DFT results

crystal & space group & method & cell volume V [Å³] & number of atoms in the cell \\
\hline
Bi(IO3)(SO4) & P21/c & r2SCAN+rVV10 & 531.6 & 40 \\
Mg2PbSnTe4 & P2/m, no. 10 & DFT-r2SCAN & 240.8 & 8 \\